First-principles data

Task: estimate the MACE-MPA-0 (machine-learned potential) result for body-centered cubic gold.
Answer: unit-cell volume (2 atoms) 36.42 Å³ and volume per atom 18.21 Å³

Task: estimate the PBEsol result for NbIr5 (P2/m).
Answer: unit-cell volume 86.78 Å³ and number of formula units Z 1

Task: estimate the r²SCAN result for Zn4Ge5As6Te (F-43m).
Answer: unit-cell volume (64 atoms) 1492 Å³

Q: What does HSE06 give for TlCu(CN)2 (P4/mmm)?
A: The unit-cell volume (Z = 1) is 132.5 Å³ and the volume per atom is 22.09 Å³.

Q: What does r2SCAN+rVV10 give for Ru2AgP3 (Pm)?
A: The unit-cell volume (Z = 12) is 1062 Å³ and the volume per atom is 14.75 Å³.

Q: What does PBE give for InGaAs2 (R3m)?
A: The unit-cell volume (hexagonal axes) is 640.7 Å³ and the number of formula units Z is 6.

Q: What does r²SCAN give for Ho5Zr3Ni16As12 (P-62m)?
A: The unit-cell volume (Z = 1) is 540.4 Å³.

Q: What does PBEsol give for γ-silicon nitride (Fd-3m)?
A: The unit-cell volume (Z = 8) is 464.3 Å³ and the volume per atom is 8.292 Å³.

Q: What does r2SCAN+rVV10 give for K3BiBr3Cl3 (Pc)?
A: The unit-cell volume is 659.2 Å³ and the number of formula units Z is 2.

Q: What does PET-OMat-S (machine-learned potential) give for V2Ir3Zn (P4/mmm)?
A: The unit-cell volume is 84.24 Å³ and the number of formula units Z is 1.

Q: What does r2SCAN+rVV10 give for Hf5Sn7O24 (P1)?
A: The unit-cell volume (Z = 1) is 430.2 Å³.

Q: What does r²SCAN give for HfTi2Mo3C6 (P6_322)?
A: The unit-cell volume is 251.3 Å³, the number of formula units Z is 2 and the volume per atom is 10.47 Å³.